Calculated properties

With DFT (r2SCAN), we obtain for Ta2ThN4 (Cmcm, no. 63) a volume of the unit cell of 345.0 Å³, a number of atoms in the cell of 28 and a volume per atom of 12.32 Å³.

Calculations on NiMn7N2 (P4/mmm, no. 123) with MACE-MPA-0 (machine-learned potential) yield a volume of the unit cell (Z = 1) of 104.7 Å³.

With r2SCAN+D3(BJ), we obtain for La4Se3OAt4 (Cm, no. 8) a volume of the unit cell (24 atoms) of 894.3 Å³.

With AM05, we obtain for TiW2ZrSi4 (Pm, no. 6) a volume of the unit cell of 118.5 Å³, a number of atoms in the cell of 8 and a volume per atom of 14.81 Å³.

Calculations on PbSi7C8 (P3m1, no. 156) with MACE-MPA-0 (machine-learned potential) yield a volume of the unit cell of 184.7 Å³, a number of formula units Z of 1 and a volume per atom of 11.55 Å³.

With SevenNet-0 (machine-learned potential), we obtain for ordered Hf0.5Zr0.5O2 (R-3m, no. 166) a volume of the unit cell (hexagonal axes) of 200.3 Å³, a number of atoms in the cell of 18 and a volume per atom of 11.13 Å³.

Calculations on V5Mo3 (P4/mmm) with MACE-MPA-0 (machine-learned potential) yield a volume of the unit cell (8 atoms) of 114.6 Å³.

With DFT (PBEsol), we obtain for Ga7NP3As3 (R3m, no. 160) a volume of the unit cell (hexagonal axes) of 836.3 Å³ and a number of atoms in the cell of 42.

Calculations on YRu2Si2 (I4/mmm) with DFT (r2SCAN) yield a volume of the unit cell of 165.5 Å³ and a number of formula units Z of 2.

With PET-OMat-S (machine-learned potential), we obtain for Al3ZnTi2 (R-3m, no. 166) a volume of the unit cell (hexagonal axes, Z = 3) of 284.8 Å³.

With hybrid DFT (HSE06), we obtain for AuNb5 (P-1, no. 2) a volume of the unit cell (6 atoms) of 106.5 Å³.

With rVV10, we obtain for Na2RuBr6 (R-3) a volume of the unit cell (hexagonal axes, 27 atoms) of 742.7 Å³ and a volume per atom of 27.51 Å³.

Calculations on Li2AlBO4 (I-4) with DFT (r2SCAN) yield a volume of the unit cell (Z = 2) of 137.9 Å³.

With BEEF-vdW, we obtain for TiSn2S2Se4 (C2/m) a volume of the unit cell of 483.8 Å³, a number of formula units Z of 2 and a volume per atom of 26.88 Å³.

Calculations on zinc-blende ZnTe with bond-order (force field) yield a volume of the unit cell of 219.1 Å³ and a number of formula units Z of 4.

With DFT (r2SCAN), we obtain for Bi2Ag3Cs3 (C2/m, no. 12) a volume of the unit cell of 1331 Å³ and a number of formula units Z of 4.